Computed values

At the r2SCAN+rVV10 level, Ir (111)/ThO2 (110) (remark: this method failed a lab check: a work of adhesion's change between two substrates) shows a work of interfacial separation per unit area of 1.18 J m⁻², a W_adh (upper limit 2 × metal surface energy) of 1.18 J m⁻² and a wetting angle of 127 degrees.
According to r2SCAN with spin–orbit coupling, GaAlS3 in Cmc21, #36 has a SOC-induced valence-band spin splitting of 3 meV and a conduction band spin-splitting energy of 0.00 meV.
According to r2SCAN+rVV10, SeF4 in P212121, #19 has an elastic modulus c44 of 1.3 GPa, an elastic modulus c55 of 4.4 GPa and an elastic modulus c66 of 10.9 GPa.
According to r2SCAN with HSE06 band edges, antisite Al on the S sublattice in CaAl4S7 in Pmn21, #31 (at (0.24, 0.82, 0.35) on the 4b Wyckoff position) (remark: further charges may be stable) has a number of unpaired electrons in the +3 charge state of 0.00, a number of unpaired electrons in the +1 charge state of 0.00, a number of unpaired electrons in the -1 charge state of 0.00, a number of unpaired electrons in the -2 charge state of 1 and a number of unpaired electrons in the -3 charge state of 0.00.
According to DD-r2SCANH, ZnBeSe2 in I-42d, #122 (applied [110]–[001] shear of +3%) has a calculated bandgap energy of 3.98 eV.
According to r²SCAN, HfRuPt2 in P4/mmm has a calculated band gap in the presence of spin-orbit coupling of 0.00 eV.
According to r2SCAN+rVV10, InSnIBr4 in C2/m, #12 has a calculated bandgap energy of 2.40 eV.
At the HSE06 level, Mg on Hf's site next to Y on Hf's site in HfZrO4 in Pc (an ordered alloy) (remark: Mg_Hf–Y_Hf can rearrange into a lower defect) shows a trap level E_t − E_v (0/1−) of 0.90 eV and a trap depth E_c − E_t (0/1−) of 4.68 eV.
At the r2SCAN+U level, CuMn5(PO4)4 in P21, #4 shows a shortest P–O bond length of 1.52 Å, a shortest Cu–O bond length of 1.92 Å and a shortest Mn–O bond length of 1.97 Å.
At the r²SCAN level, ZnSn in P63/mmc shows a λ_dip (reflectance) of 530 nm and a reflectivity at the dip of 72 %.
According to r2SCAN with HSE06 band edges, a Ba substitutional on K in KH4F5 in I41/a, #88 (in the growth limit that most favours this defect) has a defect formation energy at mid-gap of 0.41 eV.
According to r2SCAN+U, NiV2O5 in Amm2, #38 has a ρ of 4.35 g/cm³, a ΔE vs. competing phases of 334 meV per atom and a total DOS at the Fermi energy of 0.34 per eV per atom.
According to HSE06, a Cl substitutional on S in 2H-SnS2 in P-3m1, #164 (remark: further charges may be stable) has a trap level E_t − E_v (1+/0) of 2.35 eV and a trap depth E_c − E_t (1+/0) of 0.05 eV.
According to r²SCAN, Zr3Rh2Pd in P4/mmm, #123 has a width of the photon-energy range with hyperbolic dispersion of 0.00 eV and an average interband ε₂ between 800 and 2500 nm of 33.
At the r²SCAN level, Sc7Mg2 in P-31m, #162 shows a V_zz at the Mg nucleus of -0.90 ×10²¹ V/m², an EFG asymmetry parameter η at the Mg site of 0.00, a magnitude of the Mg quadrupole coupling constant of 4.31 MHz and a position of the highest-frequency peak in the magnesium NQR spectrum of 1.29 MHz.
At the r²SCAN level, VP2 in C2/m, #12 shows a ρ of 4.59 g/cm³, a ΔE vs. competing phases of -4 meV per atom, a cohesive energy of 4.47 eV/atom and a total DOS at the Fermi energy of 0.11 per eV per atom. Experiment gives it a density of 4.557 g/cm³ (X-ray).
At the r2SCAN+rVV10 level, antiperovskite Ti3InN (100) on β-MoTe2 (001) shows an interface separation energy of 1.23 J m⁻², a minimum distance across the interface d_min of 2.70 Å and a work function of Ti3InN minus that of MoTe2 of -1.04 eV.
According to r²SCAN, CaTa4N6 in Cmcm, #63 has an average Bader volume of Ca of 11.0 Å3, an average Bader volume of Ta of 10.5 Å3 and an average Bader volume of N of 12.1 Å3.
According to r2SCAN+rVV10, C14H18ClNO3 in P-1, #2 has an energy above the convex hull of 195 meV per atom, a cohesive energy of 4.70 eV/atom and a ρ of 1.37 g/cm³.
At the PBEsol level, MnAu5In in P4/mmm, #123 shows a ρ of 14.84 g/cm³ and a mean nearest-neighbour (NN) distance of indium for a coordination number of 8 of 2.876 Å.
At the r2SCAN with spin–orbit coupling level, NbNi14Zn in P4/mmm, #123 shows a MAE of 0.024 meV per magnetic atom, a magnetic hardness parameter of 1.25, a theoretical maximum energy product of 42 kJ/m³ and a magnetization due to electron spin of 0.46 T.
At the r²SCAN level, Sr2Pt4AgIn3 in P-4m2, #115 shows an ε_2^inter(3 eV) of 7.6 and an ε_2^inter(5 eV) of 5.4.
At the r²SCAN level, La4NiIr in C2/m, #12 shows a resistivity × MFP, worst axis of 27.1 ×10⁻¹⁶ Ω m² and a current spin polarisation P of 1 %.
According to r2SCAN+rVV10, K2SeBr6 in P4/mnc, #128 has an average Bader volume of K of 22.4 Å3, an average Bader volume of Se of 15.6 Å3 and an average Bader volume of Br of 35.9 Å3.